Computed values

| formula | symmetry | theory | remark | result |
|---|---|---|---|---|
| RhCo2Pt2 | C2/m | r2SCAN meta-GGA | another spin order may be lower | total magnetic moment 5.73 μB per formula unit |
| EuAuP | I-4m2 | DFT (PBEsol) | another spin order may be lower | magnetic moment 6.91 μB/formula unit |